1. La3ScSi2 (Immm): DFT-r2SCAN worst-axis ρ_0λ 41.5 ×10⁻¹⁶ Ω m², current spin polarization 20 %
2. Zr3TiN5 (Cm): DFT-r2SCAN formation enthalpy -1.79 eV per atom
3. monoclinic Nb2O5(111)/monoclinic Zn3Mo2O9(10-2) junction: r2SCAN+rVV10 interfacial work of separation 0.687 J m-2, d_min (film–substrate) 1.97 Å, interface dipole potential -0.352 eV
4. Cs4OsH6 (Im-3m), 189Os Mössbauer spectrum: r2SCAN+rVV10 Os IS (vs. 189Ir source) 0.25 mm/s
5. Heusler NbCo2Al (Fm-3m): PBEsol+DMFT long-time d-shell moment in the paramagnet (maximum over sites) 0.548 Bohr magnetons, instantaneous d-shell moment (maximum over sites) 1.707 Bohr magnetons
6. BaAu2S2 (I41/amd): r2SCAN+SOC Seebeck coefficient at zero doping and T = 900 K -417 μV/K
7. rock salt-type TaN(001) with a Ti(0001) overlayer: r2SCAN+rVV10 equilibrium interface separation d_eq 1.29 Å
8. La2ScInO6 (P21/c): DFT-r2SCAN clamped-ion dielectric permittivity ε(∞) 4.51, ε_ionic 22.1, RI 2.12, refractive index anisotropy (Δn) 0.040, below-bandgap Fresnel reflectance 0.129, electronic polarizability α_e 17.6 Å³ per formula unit
9. trigonal MgBr2(0001)/cubic BeSe(110) junction: r2SCAN+rVV10 interfacial work of separation 0.162 J m-2, d_min (film–substrate) 3.59 Å, interface dipole potential -0.0342 eV
10. SbO2 (P42/mnm): r2SCAN, from the optical spectrum intraband plasma energy ħω_p 4.05 eV
11. Ba2Pd6CuSi (C2/m): DFT-r2SCAN abs. cross section per particle volume (small sphere in water, 400–700 nm) 17 μm²/μm³, abs. cross section per particle volume (small sphere in water, 700–1350 nm) 5.4 μm²/μm³
12. Ir2PtCuAl8 (P422), neutral Pt antisite on the Ir site (Pt_Ir) (next to 8 Al and 2 Cu), 24-atom supercell, elemental reference states: DFT-PBEsol energy of formation -0.14 eV
13. MnPd2Cu (I4/mmm): DFT-r2SCAN electronic DOS at the Fermi energy 0.35 per eV per atom
14. tetragonal MnAl(001)/antifluorite Na2O(111) junction: r2SCAN+rVV10 d_min (film–substrate) 3.09 Å, interface dipole potential 1.38 eV
15. Zr2Ti2As4Te3Se (C2): N12 (remark: doubtful: it includes the strain energy of another functional's geometry) ΔH_mix relative to ZrTiAs2Te2 (Imm2) and ZrTiAs2Se2 (Imm2) 15.61 meV atom⁻¹
16. K3LaTe2O9 (P63/mmc): DFT-HSE06 clamped-ion dielectric permittivity ε(∞) 3.04, RI 1.74, refractive index anisotropy (Δn) 0.068, below-bandgap Fresnel reflectance 0.073, electronic polarizability α_e 23.3 Å³ per formula unit